Simulation summary

* trigonal strontium ruthenium oxide (Sr4Ru2O9) [P321]: r²SCAN pressure coefficient of the band gap dE_g/dP -16.6 meV/GPa, calculated dE_g/d ln V 1.56 eV, calculated derivative of the smallest direct gap with respect to ln V 1.48 eV, volume scaling exponent of the magnetic moment 0.18, bulk modulus 94.1 GPa
* monoclinic calcium niobium vanadium oxide (Ca2NbVO6) [P2_1/c]: r2SCAN+U and HSE06 highest LO frequency of the IR-active modes 784 1/cm
* monoclinic La6Pt2AsSe3 [C2/m]: r2SCAN+rVV10 Im ε_inter at ħω = 0.5 eV 52, Im ε_inter at ħω = 0.75 eV 30, Im ε_inter at ħω = 1 eV 15, Im ε_inter at ħω = 1.25 eV 8.0, Im ε_inter at ħω = 1.5 eV 5.8, Im ε_inter at ħω = 2 eV 3.3
* rhombohedral KErS2(0001) with a cubic LaH2(111) overlayer: r2SCAN+rVV10 (remark: this method failed a lab check: work of separation) work per unit area to separate the interface into two free surfaces 0.24 J/m^2